When Na₂Al₂Sb₂O₇ (P321, #150) is calculated with DFT (PBE), the unit cell volume is 205.3 Å³ and the number of atoms in the cell is 13.
When Ag₆Te₂Se (C2/c, #15) is calculated with r²SCAN+rVV10, the unit cell volume is 808.2 Å³ and the number of formula units Z is 4.
We ran PET-OMAD-S (machine-learned potential) on PdCuAg6 (Fmmm) and found that its unit cell volume (Z = 4) is 502.9 Å³.
When In₅P₃As₂ (I4̄m2, #119) is calculated with DFT (PBE), the unit cell volume is 553.7 Å³, the number of formula units Z is 2 and the volume per atom is 27.68 Å³.
We ran DFT (PBE) on cesium tetrachlorogallate (Ccce, #68) and found that its unit cell volume is 934.1 Å³, its number of atoms in the cell is 24 and its volume per atom is 38.92 Å³.
When Cs₃Sn₂Br₉ (P3m1, #156) is calculated with r2SCAN meta-GGA, the unit cell volume (14 atoms) is 531.2 Å³.
We ran r²SCAN+U on NaCrW₂O₈ (P2/c, #13) and found that its unit cell volume (Z = 2) is 278.2 Å³.
We ran DFT (PBEsol) on La2Ge2Te (R-3m) and found that its unit cell volume (hexagonal axes, 15 atoms) is 405.9 Å³.
We ran PET-OMAD-S (machine-learned potential) on Heusler ScAu₂In and found that its unit cell volume is 298.4 Å³ and its number of formula units Z is 4.
When MgHgZn₂SeS₃ (Cm, #8) is calculated with r2SCAN meta-GGA, the unit cell volume (16 atoms) is 362.7 Å³.
We ran EAM (force field) on Fe₅Co₄Ni (P4/mmm, #123) and found that its unit cell volume (10 atoms) is 114.0 Å³.
When BaLa2Rh (R3m) is calculated with r2SCAN meta-GGA, the unit cell volume (hexagonal axes, 12 atoms) is 481.7 Å³.
We ran r2SCAN meta-GGA on KNaGa₂H₆ (P3̄1c, #163) and found that its unit cell volume is 327.0 Å³ and its number of formula units Z is 2.
We ran r2SCAN meta-GGA on NiAuGa (Cmcm, #63) and found that its unit cell volume is 174.6 Å³ and its number of atoms in the cell is 12.
We ran DFT (PBEsol) on aluminum vanadate (P4̄2₁m, #113) and found that its unit cell volume is 114.9 Å³ and its number of atoms in the cell is 12.
We ran r2SCAN meta-GGA on SrNdGaO₄ (I4mm, #107) and found that its unit cell volume (Z = 2) is 181.9 Å³ and its volume per atom is 12.99 Å³.